orthorhombic K₂ZnSiO₄ (No. 29) was studied in DFT (r2SCAN), where its per-atom electron population of the occupied O(2p) states equals 5.3 and its O 2p-band center vs. VBM (occupied states) equals -2.10 eV.
Within r²SCAN+rVV10, monoclinic Y₂AtBr₂ (No. 12) is found to have a per-atom electron population of the occupied Y(4d) states of 1.9, an Y 4d-band center vs. VBM (occupied states) of -2.21 eV, a per-atom electron population of the occupied At(6p) states of 5.2, an At 6p-band center vs. VBM (occupied states) of -3.66 eV, a per-atom electron population of the occupied Br(4p) states of 5.4 and a Br 4p-band center vs. VBM (occupied states) of -4.98 eV.